First-principles data

Within r2SCAN meta-GGA, tetragonal NaLiCdTiO4 in I-4, No. 82 (+3% biaxial strain in the (001) plane, other dimensions held) is found to have a lowest optical phonon at the zone centre (negative if imaginary) of 137.9 cm⁻¹, a mean electronic relative permittivity of 3.322, a long-wavelength refractive index (mean over directions) of 1.823 and a birefringence (extraordinary less ordinary index) of 0.046.

Within r²SCAN+rVV10, orthorhombic Li4Ba3Bi4 intermetallic in Immm, No. 71 is found to have a reflectance (450 nm) of 44 %, a reflectance (550 nm) of 39 %, a reflectance (633 nm) of 35 % and a reflectance (650 nm) of 34 %.

monoclinic C6N6S3 in P21, No. 4 (at 2 GPa) was studied in PBE0, where its calculated smallest direct gap equals 2.899 eV.

AgMg5Se6 in C2/m was studied in r2SCAN meta-GGA, where its interband ε2 (0.5 eV) equals 13, its interband ε2 (0.75 eV) equals 4.9, its interband ε2 (1 eV) equals 5.4, its interband ε2 (1.25 eV) equals 5.1, its interband ε2 (1.5 eV) equals 2.3 and its interband ε2 (2 eV) equals 0.80.

Within r²SCAN+U, rhombohedral Cr2VMoO6 (chromium vanadium molybdenum oxide) in R3, No. 146 is found to have an electrons per atom (filled shells, Cr 3d) of 4.1, a band centre from the valence band top (filled shells, Cr 3d) of -3.23 eV, an electrons per atom (filled shells, V 3d) of 3.1, a band centre from the valence band top (filled shells, V 3d) of -2.32 eV, an electrons per atom (filled shells, Mo 4d) of 4.1 and a band centre from the valence band top (filled shells, Mo 4d) of -3.26 eV.

The (101) surface of MgHgSi2N4 in I-4 was studied in r2SCAN meta-GGA (remark: may be polar), where its surface energy equals 2.13 J/m2.

Within HSE06 hybrid DFT, trigonal BaCaMgF6 (barium calcium magnesium fluoride) in P-31c, No. 163 is found to have a calculated band gap of 8.87 eV.

Within r2SCAN meta-GGA, monoclinic Au4InSb (gold indium antimonide) in Cm, No. 8 is found to have a nearest neighbours (Au–Sb) of 2.71 Å, a nearest neighbours (Au–Au) of 2.73 Å and a nearest neighbours (Au–In) of 2.85 Å.

monoclinic KLiAgBr3 (potassium lithium silver bromide) in P21/m, No. 11 was studied in r²SCAN+rVV10, where its nearest neighbours (Li–Br) equals 2.52 Å, its nearest neighbours (Ag–Br) equals 2.76 Å and its nearest neighbours (K–Br) equals 3.25 Å.

Within DFT (PBEsol), hexagonal KCuS (potassium copper sulfide) in P-6m2, No. 187 is found to have an elastic constant C13 of 15.93 GPa, an elastic constant C33 of 62.96 GPa, an elastic constant C44 of 19.17 GPa, a Poisson's ratio (Hill average) of 0.249, a longitudinal speed of sound in a polycrystal of 4.959 km/s and a transverse speed of sound in a polycrystal of 2.867 km/s.

Within PBEsol+D3(BJ)-ATM, cubic TiRh2In intermetallic in Fm-3m, No. 225 is found to have a lowest optical phonon at the zone centre (negative if imaginary) of 152.8 cm⁻¹.

Within r2SCAN meta-GGA, Nb3Ru4Ge in R-3m is found to have an interband ε2 (3 eV) of 29 and an interband ε2 (5 eV) of 16.

Within HSE06 hybrid DFT, tetragonal RbKCd2As2 (rubidium potassium cadmium arsenide) in P4mm, No. 99 is found to have a calculated band gap of 0.82 eV.

Within optPBE-vdW, triclinic Be2Al2Si2P3N3 in P1, No. 1 is found to have a formation energy of -0.68 eV/atom.

rhombohedral Bi2Sn3Sb6 (bismuth tin antimonide) in R3m, No. 160 was studied in HSE06 hybrid DFT (remark: doubtful: it includes the strain energy of another functional's geometry), where its formation energy equals 0.03 eV/atom.

Within r²SCAN+rVV10, trigonal Pu3SeI7 in P3m1, No. 156 is found to have a field gradient Vzz (Se) of 3.04 ×10²¹ V/m² and a field gradient's asymmetry (Se) of 0.00.